DFT results

[r2SCAN] LuRb₂CsF₆ [No. 14]: static dielectric constant = 8.1
[HSE06@PBE] cubic Na₃SbSe₄ [No. 217], biaxial ε_∥ = +1.5%, (001) plane: calculated smallest direct gap = 2.002 eV
[r2SCAN, of the electrons alone, at long wavelengths] LuThO3Br [P4/nmm]: birefringence = 0.090, refractive index = 2.071
[PET-OMAD-S (machine-learned potential)] AlGaSb₂ [No. 160]: elastic constant C44 = 24.43 GPa, Poisson's ratio (Hill average) = 0.258, Vickers hardness (empirical estimate) = 4.186 GPa, longitudinal speed of sound in a polycrystal = 4.164 km/s, transverse speed of sound in a polycrystal = 2.379 km/s, elastic Debye temperature = 256.6 K; vs experiment: Al0.5Ga0.5Sb (alloy, F-43m): Knoop hardness 335 kgf/mm², or 3.29 GPa (polycrystal)